CuAu-ordered CuInS2 (P-4m2), Sb substituting for In, 12.5% Sb | r²SCAN | a 3.953 angstrom | c 5.504 angstrom | mean distance between the dopant and its 4 nearest neighbours 2.653 angstrom | volume change per atom 1.345 %
Ta2FePd (P4/mmm) | r²SCAN | elastic tensor component C11 330 GPa | elastic tensor component C12 124 GPa | elastic tensor component C13 165 GPa | elastic tensor component C33 303 GPa | elastic tensor component C44 91.1 GPa | elastic tensor component C66 32.4 GPa
Sr2Pt3 (#71) | r²SCAN | imaginary part of the interband dielectric function at 3 eV 9.4 | imaginary part of the interband dielectric function at 5 eV 7.6
NaPO3 (P-1) | r²SCAN | mean Bader charge on sodium atoms 0.90 e | mean Bader charge on phosphorus atoms 3.86 e | mean Bader charge on oxygen atoms -1.59 e
W(110) contact to 1L WS2 | r²SCAN+rVV10 with HSE06 band edges (remark: this method failed a lab check: a barrier's change between two contacts, against spectra) | electron barrier height 0.767 eV | hole barrier height 1.30 eV
Si5C3 (Amm2), at 12 GPa | HSE06 | computed VBM–CBM gap 0.0 eV
Si0.57Sr0.22Zr0.15Al0.06Ox glass | r²SCAN+rVV10 (remark: a learned potential made the glass) | average Z*(Al) 2.71 e | average Z*(O) -1.83 e | average Z*(Si) 3.23 e | average Z*(Sr) 2.47 e | average Z*(Zr) 4.49 e
NbRuRhGa (#119) | r²SCAN (remark: metallic, and in good metals electrons carry most of the heat) | Pugh's ratio B/G 2.56 | longitudinal wave speed cL 5.91 km/s | speed of sound (transverse waves) 2.99 km/s | average elastic wave velocity vm 3.36 km/s | Debye temperature (ΘD) 408 K | minimum lattice thermal conductivity κ_min 1.1 W/m-K
tetragonal diruthenium trisilicide, negative charge carriers (e⁻) | HSE06 + spin-orbit coupling | peak thermoelectric power factor per relaxation time at 300 K 8.8 ×10¹⁰ W/(m K² s) | peak thermoelectric power factor per relaxation time at 600 K 23 ×10¹⁰ W/(m K² s) | peak thermoelectric power factor per relaxation time at 900 K 36 ×10¹⁰ W/(m K² s)
AgTeF6 (#225), +2.4% equibiaxial strain in (111), other strain components zero | GGA-PBEsol | computed VBM–CBM gap 0.0 eV
zinc-blende SiGe (#216), complex formed by silicon-site arsenic and a germanium monovacancy, long-range-ordered alloy | HSE06 (remark: As_Si–v_Ge(0) can rearrange into a lower defect; shallow levels aren't counted) | highest stable charge state 0 e
Cs4AuIBr2 (#10) | HSE06 | computed smallest direct gap 4.01 eV | computed E_gap with SO coupling 3.87 eV | computed SOC-corrected minimum direct gap 3.95 eV
AgSnAsTe3 (P21/m) | WC (remark: doubtful: it includes the strain energy of another functional's geometry) | formation energy per atom -0.1 eV/atom
Rb2TeS4 (C2/m) | r²SCANh | computed smallest direct gap 2.47 eV | computed E_gap with SO coupling 2.32 eV | crystal density 3.39 g/cc | E_hull (compound itself excluded from the hull) 23 meV per atom
SrY2GeN4 (#63), negative charge carriers (e⁻) | HSE06 + spin-orbit coupling | thermopower at 300 K for a doping level of 1e+18 cm⁻³ -403 uV/K | thermopower at 300 K for a doping level of 1e+19 cm⁻³ -213 uV/K | thermopower at 300 K for a doping level of 1e+20 cm⁻³ -70 uV/K
BaGa2Ge2O8 (#14), germanium-site antimony, atomic position 4e: 0.44, 0.7, 0.07 | r²SCAN with HSE06 band edges | spectral width of the emission at T = 300 K (h⁺ capture, initial q = 0) 0.81 eV